| Crystal | Symmetry | Method | Remark | Result |
|---|---|---|---|---|
| Ga3AlSb4 | P3m1 | DFT (LDA) | - | cell volume V 223.3 Å³; number of formula units Z 1 |
| Ca3Ag2 | R-3 | BEEF-vdW | - | volume of the unit cell (hexagonal axes, 45 atoms) 1386 Å³ |
| Ta3Mo5 | Amm2 | hybrid DFT (HSE06) | - | cell volume (Z = 2) 260.4 Å³; volume per atom 16.27 Å³ |
| ordered Hf0.75Zr0.25C | Pm-3m | PET-OMAD-S (machine-learned potential) | - | unit cell volume (8 atoms) 98.94 Å³ |
| CsKGa2Pb2 | P4mm | DFT (r2SCAN) | - | volume of the conventional unit cell 212.2 Å³; number of formula units Z 1; volume per atom 35.37 Å³ |
| Pt4AgCu5 | Pmmm | MACE-MPA-0 (machine-learned potential) | - | volume of the unit cell 141.0 Å³; number of formula units Z 1 |
| Hf3Zr3PtSb2 | P-62m | DFT (r2SCAN) | - | unit cell volume 194.3 Å³; number of atoms in the cell 9 |
| Na2CdSe2 | Cc | hybrid DFT (HSE06) | - | volume of the unit cell 528.2 Å³; number of formula units Z 4 |
| ordered Ca2AsCl0.5I0.5 | R-3m | PET-OMat-S+D3(BJ) (machine-learned potential) | - | cell volume V (hexagonal axes) 665.1 Å³; number of atoms in the cell 24 |
| ordered SrMgSi0.5Ge0.5 | P21/m | DFT-PBEsol | - | unit cell volume 304.3 Å³; number of atoms in the cell 12 |
| fransoletite (Ca3Be2(HPO4)2(PO4)2·4H2O) | - | DFT (r2SCAN) | - | unit cell volume (Z = 2) 769.9 Å³; volume per atom 9.870 Å³ |
| AuGa8Sb | C222 | PET-OMat-S (machine-learned potential) | - | unit-cell volume 415.5 Å³; number of atoms in the cell 20; volume per atom 20.78 Å³ |
| NpFe2Si2 | I4/mmm | DFT-PBEsol | doubtful | cell volume 141.7 Å³; number of formula units Z 2 |
| PbZrO3 | Amm2 | DFT (LDA) | - | cell volume V (Z = 2) 140.8 Å³ |
| UH2Br2 | C2/m | r2SCAN+rVV10 | - | cell volume 179.5 Å³; number of formula units Z 2; volume per atom 17.95 Å³ |
| LaCuSb2 | P4/nmm | DFT (r2SCAN) | - | unit cell volume 201.0 Å³; number of atoms in the cell 8 |